Calculated properties

MoNb2O8 in P1 was studied in DFT-r2SCAN (remark: signs depend on the cell's orientation), where its piezoelectric polarisation per unit strain, e11 equals 1.10 C/m2, its piezoelectric polarisation per unit strain, e12 equals -0.31 C/m2, its piezoelectric polarisation per unit strain, e13 equals -0.10 C/m2, its piezoelectric polarisation per unit strain, e14 equals 0.00 C/m2, its piezoelectric polarisation per unit strain, e15 equals 0.01 C/m2 and its piezoelectric polarisation per unit strain, e16 equals 0.05 C/m2.

Within r2SCAN+U and HSE06, SnCrSbO6 in P4_2nm (remark: signs depend on the cell's orientation) is found to have a piezoelectric polarisation per unit strain, e15 of -0.04 C/m2, a piezoelectric polarisation per unit strain, e31 of -0.04 C/m2 and a piezoelectric polarisation per unit strain, e33 of 0.04 C/m2.

Mn2Zn4K2Si4O15 in Imm2 was studied in r2SCAN+U and HSE06 (remark: signs depend on the cell's orientation), where its piezoelectric polarisation per unit strain, e15 equals 0.01 C/m2, its piezoelectric polarisation per unit strain, e24 equals 0.02 C/m2, its piezoelectric polarisation per unit strain, e31 equals 0.17 C/m2, its piezoelectric polarisation per unit strain, e32 equals 0.13 C/m2 and its piezoelectric polarisation per unit strain, e33 equals 0.02 C/m2.

Within DFT-r2SCAN, ZnS in P3m1 (remark: signs depend on the cell's orientation) is found to have a piezoelectric polarisation per unit strain, e15 of -0.09 C/m2, a piezoelectric polarisation per unit strain, e22 of 0.00 C/m2, a piezoelectric polarisation per unit strain, e31 of -0.11 C/m2 and a piezoelectric polarisation per unit strain, e33 of 0.16 C/m2.

CaMgSc4S8 in R3m was studied in DFT-r2SCAN (remark: signs depend on the cell's orientation), where its piezoelectric polarisation per unit strain, e15 equals -0.20 C/m2, its piezoelectric polarisation per unit strain, e22 equals 0.26 C/m2, its piezoelectric polarisation per unit strain, e31 equals -0.21 C/m2 and its piezoelectric polarisation per unit strain, e33 equals 0.46 C/m2.

InMnCuTe3 in Cm was studied in r2SCAN+rVV10 and PBEsol+U (remark: signs depend on the cell's orientation), where its piezoelectric polarisation per unit strain, e31 equals 0.05 C/m2, its piezoelectric polarisation per unit strain, e32 equals -0.03 C/m2, its piezoelectric polarisation per unit strain, e33 equals -0.08 C/m2 and its piezoelectric polarisation per unit strain, e35 equals -0.03 C/m2.

Within r2SCAN+U and HSE06, TbNiSO7H3 in P2_12_12_1 (remark: signs depend on the cell's orientation) is found to have a piezoelectric polarisation per unit strain, e14 of -0.12 C/m2, a piezoelectric polarisation per unit strain, e25 of -0.11 C/m2 and a piezoelectric polarisation per unit strain, e36 of -0.06 C/m2.

chalcopyrite AlGaAs2 was studied in DFT-r2SCAN (remark: signs depend on the cell's orientation), where its piezoelectric polarisation per unit strain, e14 equals -0.15 C/m2 and its piezoelectric polarisation per unit strain, e36 equals -0.15 C/m2.

Sm3MnAlS7 in P63 was studied in r2SCAN and HSE06 (remark: signs depend on the cell's orientation), where its piezoelectric polarisation per unit strain, e14 equals -0.02 C/m2, its piezoelectric polarisation per unit strain, e15 equals 0.04 C/m2, its piezoelectric polarisation per unit strain, e31 equals 0.01 C/m2 and its piezoelectric polarisation per unit strain, e33 equals -1.38 C/m2.

CuBC4N4 in P-43m was studied in DFT-r2SCAN (remark: signs depend on the cell's orientation), where its piezoelectric polarisation per unit strain, e14 equals -0.11 C/m2.

Within DFT-r2SCAN, PbAg2GeS4 in Ama2 (remark: signs depend on the cell's orientation) is found to have a piezoelectric polarisation per unit strain, e15 of 1.35 C/m2, a piezoelectric polarisation per unit strain, e24 of 0.43 C/m2, a piezoelectric polarisation per unit strain, e31 of 0.77 C/m2, a piezoelectric polarisation per unit strain, e32 of 1.32 C/m2 and a piezoelectric polarisation per unit strain, e33 of 1.44 C/m2.

MnCr2GeSe6 in R3 was studied in r2SCAN+U and HSE06 (remark: signs depend on the cell's orientation), where its piezoelectric polarisation per unit strain, e11 equals -0.20 C/m2, its piezoelectric polarisation per unit strain, e14 equals -0.08 C/m2, its piezoelectric polarisation per unit strain, e15 equals -0.20 C/m2, its piezoelectric polarisation per unit strain, e22 equals -0.13 C/m2, its piezoelectric polarisation per unit strain, e31 equals 0.06 C/m2 and its piezoelectric polarisation per unit strain, e33 equals 0.04 C/m2.

Within DFT-r2SCAN, Hf3GeO8 in I-42m (remark: signs depend on the cell's orientation) is found to have a piezoelectric polarisation per unit strain, e14 of 2.69 C/m2 and a piezoelectric polarisation per unit strain, e36 of 0.74 C/m2.

Within r2SCAN+U and HSE06, VCaSi2O7 in C2 (remark: signs depend on the cell's orientation) is found to have a piezoelectric polarisation per unit strain, e34 of -0.95 C/m2 and a piezoelectric polarisation per unit strain, e36 of 0.09 C/m2.

HgCoS4C4N4 in I-4 was studied in r2SCAN and HSE06 (remark: signs depend on the cell's orientation), where its piezoelectric polarisation per unit strain, e14 equals 0.01 C/m2, its piezoelectric polarisation per unit strain, e15 equals 0.06 C/m2, its piezoelectric polarisation per unit strain, e31 equals -0.05 C/m2 and its piezoelectric polarisation per unit strain, e36 equals -0.05 C/m2.

Within r2SCAN+rVV10 and r2SCAN, HgAg2SiTeS3 in Cm (remark: signs depend on the cell's orientation) is found to have a piezoelectric polarisation per unit strain, e11 of -0.12 C/m2, a piezoelectric polarisation per unit strain, e12 of 0.34 C/m2, a piezoelectric polarisation per unit strain, e13 of 0.24 C/m2, a piezoelectric polarisation per unit strain, e15 of 0.35 C/m2, a piezoelectric polarisation per unit strain, e24 of -0.61 C/m2 and a piezoelectric polarisation per unit strain, e26 of 0.08 C/m2.

Within r2SCAN+rVV10 and r2SCAN, Bi2Te2S in R3m (remark: signs depend on the cell's orientation) is found to have a piezoelectric polarisation per unit strain, e15 of -0.61 C/m2, a piezoelectric polarisation per unit strain, e22 of 0.51 C/m2, a piezoelectric polarisation per unit strain, e31 of -0.33 C/m2 and a piezoelectric polarisation per unit strain, e33 of -0.72 C/m2.

Within DFT-r2SCAN, half-Heusler SnPdTi (remark: signs depend on the cell's orientation) is found to have a piezoelectric polarisation per unit strain, e14 of -0.27 C/m2.

Within DFT-r2SCAN, Sr4O4Se3 in Pm (remark: signs depend on the cell's orientation) is found to have a piezoelectric polarisation per unit strain, e11 of -0.36 C/m2, a piezoelectric polarisation per unit strain, e12 of 0.02 C/m2, a piezoelectric polarisation per unit strain, e13 of -0.04 C/m2, a piezoelectric polarisation per unit strain, e15 of 0.04 C/m2, a piezoelectric polarisation per unit strain, e24 of -0.17 C/m2 and a piezoelectric polarisation per unit strain, e26 of 0.01 C/m2.

Within DFT-r2SCAN, BeZnS2 in P-4m2 (remark: signs depend on the cell's orientation) is found to have a piezoelectric polarisation per unit strain, e15 of 0.03 C/m2 and a piezoelectric polarisation per unit strain, e31 of 0.01 C/m2.

Within r2SCAN+U and HSE06, FeVP4O14 in P1 (remark: signs depend on the cell's orientation) is found to have a piezoelectric polarisation per unit strain, e11 of 0.01 C/m2, a piezoelectric polarisation per unit strain, e12 of 0.27 C/m2, a piezoelectric polarisation per unit strain, e13 of 0.08 C/m2, a piezoelectric polarisation per unit strain, e14 of 0.00 C/m2, a piezoelectric polarisation per unit strain, e15 of 0.24 C/m2 and a piezoelectric polarisation per unit strain, e16 of 0.17 C/m2.

Within DFT-r2SCAN, AlSbO4 in I41md (remark: signs depend on the cell's orientation) is found to have a piezoelectric polarisation per unit strain, e15 of -0.04 C/m2, a piezoelectric polarisation per unit strain, e31 of 0.05 C/m2 and a piezoelectric polarisation per unit strain, e33 of -0.02 C/m2.

CaAg2F8 in I422 was studied in DFT-r2SCAN (remark: signs depend on the cell's orientation), where its piezoelectric polarisation per unit strain, e14 equals -0.03 C/m2.

Within r2SCAN and HSE06, CuLaBaO4 in I4mm (remark: signs depend on the cell's orientation) is found to have a piezoelectric polarisation per unit strain, e15 of 0.48 C/m2, a piezoelectric polarisation per unit strain, e31 of 0.13 C/m2 and a piezoelectric polarisation per unit strain, e33 of 1.98 C/m2.